Simulation summary

Crystal & Symmetry & Case & Theory & Calculated gap at face [eV] \\
\hline
MnCrSnO6 & P42nm & (100) surface, ending in 2 O over O & r2SCAN+U & 0.33 \\